DFT results

tetragonal ordered Mg0.5Hg0.5SnP2 [I-42m] was studied in r2SCAN+rVV10, where its bulk modulus B_0 equals 67 GPa. Within DFT (r2SCAN), SrPtWO6 [P312] is found to have a bulk modulus B_0 of 104 GPa. Within HISS, tetragonal YSc2ZnN [P4/mmm] is found to have a bulk modulus B_0 of 108 GPa. orthorhombic La3PtGe3 [Imm2] was studied in DFT (r2SCAN), where its bulk modulus B_0 equals 72 GPa. Within r2SCAN+rVV10, tetragonal CaHfBi [P4/nmm] is found to have a bulk modulus B_0 of 63 GPa. CuPdSbSe3 [P212121] was studied in DFT (r2SCAN), where its bulk modulus B_0 equals 41 GPa. Within hybrid DFT (HSE06), hexagonal PtCoAl [P6_3/mmc] (remark: doubtful) is found to have a bulk modulus B_0 of 164 GPa. Within r2SCAN+rVV10, tetragonal CsPbBrCl2 [P4/mbm] is found to have a bulk modulus B_0 of 24 GPa. Within DFT (r2SCAN), tetragonal La2MgPd4Sb3 [P-4m2] is found to have a bulk modulus B_0 of 96 GPa. Li7Ti4O12 [P2/m] was studied in r2SCAN+U, where its bulk modulus B_0 equals 102 GPa. Within hybrid DFT (HSE06), monoclinic TaAu5 [C2/m] is found to have a bulk modulus B_0 of 154 GPa. PbSc2SnO6 [R3] was studied in DFT (r2SCAN), where its bulk modulus B_0 equals 151 GPa. Within DFT (r2SCAN), rhombohedral AgInS2 [R3m] is found to have a bulk modulus B_0 of 70 GPa. In experiments on AgInS2 (chalcopyrite, I-42d), the bulk modulus is 54.1 GPa. Within PET-MAD-S 1.6 (machine-learned potential), rock-salt GaN is found to have a bulk modulus B_0 of 255 GPa. When it is measured, the bulk modulus is 208 GPa (rock salt, high-pressure phase, bulk sample, high-pressure X-ray diffraction). orthorhombic LaPtAg2 [Cmcm] was studied in DFT (r2SCAN), where its bulk modulus B_0 equals 93 GPa. orthorhombic Y5PtBi2 [Pnma] was studied in r2SCAN+rVV10, where its bulk modulus B_0 equals 64 GPa. Within r2SCAN+rVV10, CdInPS [R3m] is found to have a bulk modulus B_0 of 66 GPa. rhombohedral Fe2Co2Al [R-3m] was studied in DFT (r2SCAN), where its bulk modulus B_0 equals 175 GPa. Within DFT (r2SCAN), tetragonal Zn3P2S8 [P-4n2] is found to have a bulk modulus B_0 of 41 GPa. Re2O4Cl5 [P1] was studied in r2SCAN+rVV10, where its bulk modulus B_0 equals 13 GPa. ScNbCo2Sb2 [Pmn21] was studied in DFT (r2SCAN), where its bulk modulus B_0 equals 142 GPa. tetragonal Pt3Pd5 [I-4m2] was studied in PET-OMat-S (machine-learned potential), where its bulk modulus B_0 equals 193 GPa. Within rVV10, fluorite CdF2 [Fm-3m] is found to have a bulk modulus B_0 of 104 GPa. Experimentally, it has a bulk modulus of 100.53 GPa (fluorite, 295 K, isothermal, ultrasonic pulse). Within DFT (r2SCAN), Ti3Ni4Ga2 [P-3m1] is found to have a bulk modulus B_0 of 169 GPa.